| Compound | Symmetry | Functional | Result |
|---|---|---|---|
| Al<sub>5</sub>Ga<sub>4</sub>InP<sub>4</sub>Sb<sub>6</sub> | Cm, No. 8 | r2SCAN meta-GGA | cell volume V 1037 Å³; number of formula units Z 2 |
| F<sub>2</sub>I<sub>2</sub>K<sub>2</sub>Pt | Immm, No. 71 | r2SCAN meta-GGA | cell volume V (Z = 2) 413.4 Å³ |
| GaN<sub>4</sub>Sc<sub>3</sub> | C2/m, No. 12 | PET-OMAD-S (machine-learned potential) | cell volume V 171.8 Å³; number of formula units Z 2 |
| AlMoTi<sub>2</sub> | P4/mmm, No. 123 | MS1 | cell volume V (Z = 1) 64.50 Å³ |
| SeTeZr | P3m1, No. 156 | PBE+D3(BJ) | cell volume V 79.38 Å³; number of atoms in the cell 3; volume per atom 26.46 Å³ |
| Ge<sub>2</sub>S<sub>2</sub>Sc<sub>2</sub>Te<sub>3</sub> | Cm, No. 8 | WC | cell volume V 456.6 Å³; number of formula units Z 2 |
| ClCr<sub>2</sub>ISe<sub>2</sub> | Pmm2, No. 25 | r2SCAN+rVV10 | cell volume V 146.1 Å³; number of formula units Z 1; volume per atom 24.35 Å³ |
| Br<sub>6</sub>CsPb<sub>2</sub>Rb | Pmn2<sub>1</sub>, No. 31 | DFT-LDA | cell volume V (20 atoms) 665.0 Å³; volume per atom 33.25 Å³ |
| MnAu5 | C2/m | PET-OMat-S (machine-learned potential) | cell volume V 209.7 Å³; number of atoms in the cell 12; volume per atom 17.48 Å³ |
| FeSi | P2<sub>1</sub>/c, No. 14 | SOGGA | cell volume V (8 atoms) 85.16 Å³ |
| Y4Cu33 | P-3m1 | r2SCAN meta-GGA | cell volume V (Z = 1) 495.8 Å³ |
| MoNb<sub>2</sub>V<sub>3</sub> | R-3m, No. 166 | r2SCAN meta-GGA | cell volume V (hexagonal axes) 280.7 Å³; number of formula units Z 3; volume per atom 15.59 Å³ |
| Fe64Si63As | Pm-3m | r2SCAN meta-GGA | cell volume V (Z = 1) 1302 Å³; volume per atom 10.17 Å³ |
| zinc-blende CdTe | F-43m | LAK | cell volume V (8 atoms) 300.4 Å³ |
| Au<sub>2</sub>NiZn | Fm-3m, No. 225 | r2SCAN meta-GGA | cell volume V (16 atoms) 234.3 Å³ |
| NaNb2O4(AsO4) | P21/c | r2SCAN meta-GGA | cell volume V (48 atoms) 624.5 Å³; volume per atom 13.01 Å³ |